Simulation summary

| crystal | space group | theory | result |
|---|---|---|---|
| Mo2PbTl2O8 | R-3m | DFT-r2SCAN | volume of the unit cell (hexagonal axes, Z = 3) 684.5 Å³; volume per atom 17.55 Å³ |
| Xe | Fm-3m | HSE06+D3 | cell volume 289.5 Å³; number of atoms in the cell 4 |